With PBEsol, we obtain for hexagonal Hf5TiS6 [#189] a unit-cell volume (Z = 1) of 195.6 Å³ and a volume per atom of 16.30 Å³.
With r2SCAN+rVV10, we obtain for trigonal K8Li6Be6GeF30 [#143] a unit cell volume (Z = 1) of 691.6 Å³.
Calculations on indium orthovanadate-V with PBEsol yield a unit cell volume (12 atoms) of 131.7 Å³.
Calculations on PbWO5 [Pc] with PBE yield a cell volume of 202.5 Å³ and a number of atoms in the cell of 14.
Calculations on tetragonal ordered BaSr0.5Ca3.5Mg [#107] with r²SCAN yield a cell volume of 1052 Å³, a number of atoms in the cell of 24 and a volume per atom of 43.83 Å³.
Calculations on YRhH6 [R-3m] with r²SCAN yield a unit cell volume (hexagonal axes, 24 atoms) of 196.8 Å³.
With LDA, we obtain for orthorhombic Cs4Br2IClF4 [#38] a cell volume of 650.0 Å³ and a number of formula units Z of 2.
With GFN1-xTB (tight binding), we obtain for SiGe [Cm] a volume of the conventional unit cell of 277.1 Å³ and a number of atoms in the cell of 12.
With r²SCAN, we obtain for K2SnBrI3 [I4mm] a conventional cell volume of 667.3 Å³ and a number of formula units Z of 2.
Calculations on trigonal LiGaS2 (lithium gallium disulfide) [#152] with vdW-DF3-opt2 yield a unit cell volume of 232.8 Å³ and a number of formula units Z of 3.
Calculations on γ-glycine (aminoethanoic acid) with r2SCAN+rVV10 yield a cell volume V (30 atoms) of 224.1 Å³.
Calculations on alpha-titanium nitride bromide [#59] with r2SCAN+rVV10 yield a unit cell volume (Z = 2) of 109.4 Å³ and a volume per atom of 18.23 Å³.
With PET-OMAD-S+D3(BJ) (machine-learned potential), we obtain for orthorhombic Sb2S3 (diantimony trisulfide) [#62] a unit cell volume (20 atoms) of 435.2 Å³.
Calculations on monoclinic NaRuO3 [#12] with MACE-MPA-0 (machine-learned potential) (remark: doubtful: it relaxed to a cell whose proportions differ from the given one's by over 8%) yield a unit-cell volume (Z = 4) of 270.6 Å³.
With r2SCAN+D3(BJ)-ATM, we obtain for tetragonal Fr2CsH3 [#139] a unit cell volume (12 atoms) of 396.4 Å³.
With PBEsol, we obtain for orthorhombic Nb4AgPd [#65] a conventional cell volume of 200.6 Å³ and a number of formula units Z of 2.